{"formula": "R-3m B6P(10-11) with an I4/mmm MoSi2(001) overlayer", "xc": "r2SCAN+rVV10 with HSE06 band edges", "remark": "this method failed a lab check: a barrier's change between two metals on one substrate", "n-type SBH [eV]": 1.80, "p-type SBH [eV]": 1.40}
{"formula": "R-3m NaHF2(01-12) with a Fm-3m Co2MnSi(110) overlayer", "xc": "r2SCAN+rVV10 with HSE06 band edges", "remark": "this method failed a lab check: a barrier's change between two metals on one substrate", "n-type SBH [eV]": 3.49, "p-type SBH [eV]": 5.92}
{"formula": "a-BNbO4/GaN", "xc": "r2SCAN with hybrid band edges", "remark": "a learned potential made the glass; this method failed a lab check: barrier for electrons", "CBO (BNbO4 relative to GaN) [eV]": 1.157}
{"formula": "Pnma GeS(001) with a R32 Ni3Se2(01-12) overlayer", "xc": "r2SCAN+rVV10 with HSE06 band edges", "remark": "this method failed a lab check: a barrier's change between two metals on one substrate", "n-type SBH [eV]": 1.50, "p-type SBH [eV]": 0.18}